[PET-MAD, harmonic, on a structure that the potential relaxed and DFT didn't] Cu5AlO4 in P-3m1: minimum optical mode frequency at Γ from a machine-learning force field (MLFF, imaginary modes negative) = 37 cm^-1, MLIP highest zone-center phonon frequency without the non-analytical correction = 771 cm^-1, lowest vibrational wavenumber among modes that double the unit cell (machine-learned force field, negative when imaginary) = 16 cm^-1, frequency of the most unstable phonon mode with a machine-learned interatomic potential (negative, or 0 if all modes are stable) = 0 cm^-1, phonon ω_max (MLIP) = 771 cm^-1, first moment of the normalised phonon DOS from a machine-learned potential = 320 cm^-1